First-principles data

r²SCAN with HSE06 band edges predicts that H_i in triclinic Sr2BiV3O11 (No. 2) has a number of unpaired electrons in the +1 charge state of 0.00, a number of unpaired electrons in the 0 charge state of 1 and a number of unpaired electrons in the -1 charge state of 0.00. r²SCAN+rVV10 with HSE06 band edges predicts that S on Hg's site in HgCd2S3 (Cmc21) (remark: further charges may be stable) has a number of unpaired electrons in the +2 charge state of 0.00, a number of unpaired electrons in the +1 charge state of 1, a number of unpaired electrons in the 0 charge state of 0.00 and a number of unpaired electrons in the -2 charge state of 0.00. r²SCAN with HSE06 band edges predicts that a vanadium-on-bismuth antisite in orthorhombic BiVO4 (remark: further charges may be stable) has a number of unpaired electrons in the +2 charge state of 0.00, a number of unpaired electrons in the +1 charge state of 1, a number of unpaired electrons in the 0 charge state of 2 and a number of unpaired electrons in the -1 charge state of 3. r²SCAN with HSE06 band edges gives Ni on Zr's site in Zr3SiO8 (I-42m) (site 4d at 0 0.5 0.25) a number of unpaired electrons in the +2 charge state of 2, a number of unpaired electrons in the +1 charge state of 1, a number of unpaired electrons in the 0 charge state of 0.00, a number of unpaired electrons in the -1 charge state of 3, a number of unpaired electrons in the -2 charge state of 2 and a number of unpaired electrons in the -3 charge state of 1. r²SCAN with HSE06 band edges predicts that H_i in rhombohedral Sr2CuO2Br (No. 166) has a number of unpaired electrons in the +1 charge state of 0.00, a number of unpaired electrons in the 0 charge state of 1 and a number of unpaired electrons in the -1 charge state of 0.00. r²SCAN with HSE06 band edges gives C_N in β-Ge3N4 (site 6h at 0.33 0.3 0.25) a number of unpaired electrons in the 0 charge state of 1 and a number of unpaired electrons in the -1 charge state of 0.00.